| crystal | symmetry | functional | remark | highest zone-center phonon frequency with LO-TO splitting [1/cm] | measured |
|---|---|---|---|---|---|
| Na2IrO3 | C2/m | B3LYP | - | 594 | - |
| rock-salt NbC | Fm-3m | AM05 | the same as without the splitting, since it is a metal in AM05 | 545 | - |
| ZrSiS | P4/nmm | BEEF-vdW | the same as without the splitting, since it is a metal in BEEF-vdW | 340 | - |
| V₃LiO₈ | P2₁/m | r2SCAN, harmonic | - | 1065 | - |
| monoclinic Ga₂S₃ | - | PBEsol, harmonic, on the crystal relaxed again in that | - | 418 | Ga2S3 (γ, F-43m): zone-centre LO phonon 10.8 THz (298 K, infrared reflectivity) |